Computed values

[PBEsol+DMFT] V2MoN3 in R32, lattice parameters set to Ta2MoN3 values: Sommerfeld coefficient γ = 10.698 mJ/(mol K²)
[r2SCAN+rVV10] amorphous Ge28Sb9Te63 (remark: a learned potential made the glass): phonon entropy Sph (T = 300 K) = 5.74 k_B per atom, zero-point energy = 19.5 meV/atom